* monoclinic C2H4N5NaO6 [C2/c, monoclinic]: hybrid DFT (HSE06) theoretical bandgap 4.27 eV
* triclinic C13H10CuN2O6 [P-1, triclinic]: hybrid DFT (HSE06) theoretical bandgap 3.52 eV
* trigonal Sr3P6O6N8 [P-3, trigonal]: hybrid DFT (HSE06) theoretical bandgap 6.01 eV
* orthorhombic OsAsSb [Pmn21, orthorhombic]: B1WC theoretical bandgap 1.25 eV